Simulation summary

[r2SCANh] α-CoI2 in P-3m1: Co spin moment = 2.60 Bohr magnetons
[r2SCAN+D3(BJ)] Cs2RbGaF6 in Fm-3m, neutral Rb-on-Cs antisite, 40-atom cell, from the pure elements: formation enthalpy = 0.22 eV
[r2SCAN+rVV10 with HSE06 band edges] BaSnO3(100) covered by ZnSiAs2(101): valence-band offset (ZnSiAs2 minus BaSnO3) = 2.28 eV, conduction-band offset (ZnSiAs2 minus BaSnO3) = 1.39 eV
[r²SCAN] Rb3HSe2O8 in C2/c: K0 = 24 GPa
[r2SCAN+rVV10] C28H22N2O18Sm2 in P-1: number of electrons in occupied 2p states per C atom = 2.6, carbon 2p band centre (filled states only, valence band top at zero) = -5.26 eV, number of electrons in occupied 2p states per O atom = 4.7, oxygen 2p band centre (filled states only, valence band top at zero) = -3.46 eV
[HSE06 + spin-orbit coupling] BeCdGe2P4 in I-4, tetragonal: intrinsic carrier concentration at 900 K = 2e+15 per cm³
[r2SCAN+U] Fe3F8·2H2O in P-1: shear modulus = 31.9 GPa, modulus of elasticity = 78.7 GPa, Poisson's coefficient ν = 0.23, D_calc = 3.19 g/cc, bulk modulus B = 47.0 GPa, universal elastic anisotropy index = 1.2
[r2SCAN+rVV10] BaSrAuP in F-43m, cubic: averaged Ba self-IFC = 69 N/m, averaged Sr self-IFC = 50 N/m, averaged Au self-IFC = 33 N/m, averaged P self-IFC = 54 N/m
[r²SCAN] Fe3AlN4 in P-43m: atomic volume = 10.9 Å³/atom
[PBEsol] PdCo2PtGe2 in Amm2, orthorhombic, pressurized to 3 GPa: density of states within about 0.4 eV of the Fermi energy = 0.755 states/eV per atom, max. atomic spin moment ms = 1.192 Bohr magnetons
[r2SCAN shifted to the HSE06 gap + spin-orbit coupling] BiMoO4Cl in C2/m, monoclinic: E_onset (direct absorption, α = 1/μm) = 4.04 eV, computed absorption onset energy minus bandgap = 0.16 eV, E_onset (direct absorption, α = 10/μm) = 4.24 eV, direct contribution to the absorption coefficient at 589 nm = 0.00 per μm, theoretical maximum power conversion efficiency of a 0.5 μm thick solar cell from direct absorption = 0.0 %
[r²SCAN] monoclinic hafnium oxide in P21/c, monoclinic: static εr = 17.7; vs observed: static permittivity 17 (monoclinic)
[r²SCAN] zinc-blende magnesium sulfide: mean longitudinal optical phonon energy = 54 meV
[r²SCAN] BaPdGe3 in I4mm, tetragonal: average frequency weighted by the Ba partial VDOS = 96 1/cm, average frequency weighted by the Pd partial VDOS = 125 1/cm, average frequency weighted by the Ge partial VDOS = 135 1/cm
[HSE06] Sr2ScSbO6 in P21/c, monoclinic, vacant Sc site (Va_Sc): transition level ε(3+/+) measured down from the CBM = 4.74 eV
[r2SCAN with HSE06 band edges] NASICON-type NaHf2(AsO4)3, Mg substituting for Na (Mg_Na): transition level ε(+/-) measured from the VBM = 4.22 eV, transition level ε(+/-) measured down from the CBM = 1.97 eV